1. CaNd$_{3}$ON$_{3}$ (P4/mmm), temperature: 600: a constant relaxation time in PBE with spin-orbit coupling Seebeck coefficient α (no doping, 600 K) -32 μV/K